Task: estimate the HSE result for a Ta vacancy (Vac_Ta) in tantalum vanadium oxide Ta9VO25 in I-4, tetragonal (on the 8g position, fractional coordinates 0.12, 0.68, 1.0) (remark: further charges may be stable).
Answer: transition level above valence band (+2/-1) 1.31 eV, transition level below conduction band (+2/-1) 2.74 eV, transition level above valence band (-1/-5) 2.42 eV and transition level below conduction band (-1/-5) 1.63 eV

Task: estimate the SevenNet-0 (machine-learned potential) result for the barium tin sulfide BaSnS3 in Pm-3m, cubic (at 12 GPa).
Answer: longitudinal speed of sound in a polycrystal 5.834 km/s, transverse speed of sound in a polycrystal 2.962 km/s and elastic Debye temperature 349.2 K

Task: estimate the LDA result for SnCN2 in P63/mmc, hexagonal.
Answer: density of states within about 0.2 eV of the Fermi level 0.077 states/eV per atom

Task: estimate the GGA-PBEsol result for the Pd-Ru-Sn compound PdRu6Sn4 in P3m1, trigonal.
Answer: formation energy 0.10 eV per atom

Q: What does r²SCAN give for the V-Cr-Fe compound VCrFe in P4/nmm, tetragonal?
A: The bulk modulus is 132 GPa.

Task: estimate the r²SCAN result for a (210) slab of titanium molybdenum nitride Ti3MoN4 in Pm-3m, cubic (Ti2N2 termination above TiMoN2).
Answer: work function 3.04 eV

Task: estimate the r²SCAN result for the barium indium niobium nitride BaInNb2N5 in Pna21, orthorhombic.
Answer: theoretical least direct gap 2.53 eV

Q: What does optB88-vdW give for VPt in P4/mmm (+2% uniaxial strain along [001], other dimensions held)?
A: The theoretical band gap is 0.00 eV.

Q: What does HSE06 + spin-orbit coupling give for p-type transport in double perovskite Ca2ScNbO6?
A: The Seebeck coefficient at 900 K (doping 1e+18 per cm³) is 920 μV/K, the Seebeck coefficient at 900 K (doping 1e+19 per cm³) is 722 μV/K, the Seebeck coefficient at 900 K (doping 1e+20 per cm³) is 524 μV/K and the Seebeck coefficient at 900 K (doping 1e+21 per cm³) is 328 μV/K.

Task: estimate the r²SCAN result for C18H13Cl2NO2 in P-1, triclinic.
Answer: r2SCAN gap without the coupling 2.91 eV

Task: estimate the r2SCAN+rVV10 result for La6Sb3AsSe2 in C2/m, monoclinic.
Answer: states at the Fermi level per eV per atom of its element (Se 4p) 0.048

Task: estimate the r2SCAN + spin-orbit coupling result for n-type conduction in Ge3(PO4)F3 in P1, triclinic.
Answer: Seebeck coefficient at 600 K (doping 1e+18 per cm³) -715 μV/K, Seebeck coefficient at 600 K (doping 1e+19 per cm³) -517 μV/K, Seebeck coefficient at 600 K (doping 1e+20 per cm³) -322 μV/K and Seebeck coefficient at 600 K (doping 1e+21 per cm³) -144 μV/K

Q: What does r²SCAN give for the yttrium rhodium silicide YRhSi in P21/c, monoclinic?
A: The absorption of a small sphere in water (400 to 700 nm) is 15 μm²/μm³ and the absorption of a small sphere in water (700 to 1350 nm) is 5.1 μm²/μm³.

Q: What does r²SCAN give for Ag2AuV3S6 in P-62m?
A: The mean Bader basin volume (Ag) is 20.2 Å³, the mean Bader basin volume (Au) is 23.9 Å³, the mean Bader basin volume (V) is 9.2 Å³ and the mean Bader basin volume (S) is 19.3 Å³.

Task: estimate the PET-OMAD-S (machine-learned potential) result for K2HfWO6 in Fm-3m.
Answer: volume 12.8 Å³ per atom

Task: estimate the r²SCAN result for the lanthanum silver oxide LaAgO2 in P63/mmc, hexagonal.
Answer: volume 19.4 Å³ per atom